Calculated properties

According to PET-OMat-S (machine-learned potential), tetragonal TaPd (space group P4/nmm) has a unit cell volume (4 atoms) of 66.69 Å³ and a volume per atom of 16.67 Å³.